Computed values

| compound | symmetry | case | method | unoccupied surface-state depth (Ec − Ess) [eV] | isotropic surface stress f (tensile positive) [N/m] |
|---|---|---|---|---|---|
| YAlGeO5 | Pbam | (201) surface, ending in O over O | r²SCAN | 0.19 | 1.4 |
| orthorhombic GaAl4P5 (100) surface | Imm2, No. 44 | top layer GaAl4P5, then GaAl4P5 | r²SCAN | 0.43 | 0.6 |
| rhombohedral Ba3Sc4O9 (0001) surface | R-3m, No. 166 | top layer Sc, then 3 O | r²SCAN | 2.45 | -2.7 |
| MnTiSb2O8 | Cmmm | (130) surface, ending in half a plane of Sb over 2 O | r2SCAN+U | 0.53 | 2.4 |
| triclinic strontium cobalt tungstate (001) surface | P-1, No. 2 | top layer half a layer of Co, then O | r2SCAN+U | 0.42 | -1.4 |
| Ba3Fe2Ge4O14 | C2 | (100) surface, ending in half a plane of BaFe2 over 2 O | r2SCAN+U | 1.37 | -0.8 |
| hexagonal La3MnGaS7 (10-10) surface | P63, No. 173 | top layer half a layer of Mn, then S | r²SCAN | 0.14 | 0.1 |
| monoclinic SrAg2MnV2O8 (001) surface | C2/c, No. 15 | top layer half a layer of SrO2, then V, O, AgO, O, Mn, O, AgO, O, V, SrO2 and V | r2SCAN+U | 0.19 | 1.6 |
| cubic Sn6SiO8 (100) surface | F-43m, No. 216 | top layer half a layer of Sn, then 2 O | r²SCAN | 0.15 | 0.1 |
| trigonal Ba2H3Br (10-10) surface | P-3m1, No. 164 | top layer half a layer of HBr, then BaH | r²SCAN | 0.24 | -0.2 |